According to phonons alone in r²SCAN, at 300 K, Sc5GaS4 [I4/m] has a r2SCAN electron mean free path at room temperature, including any spin-orbit correction of 7.5 nm and an intrinsic (phonon-limited) resistivity ρ_e-ph at room temperature (r²SCAN plus SOC correction, if any) of 26.36 μΩ·cm.